Sr2Os4GeP3 (Amm2), at 12 GPa by r2SCAN -> longest distance from Os to its first shell of neighbours 2.443 Å, change in volume -10.44 %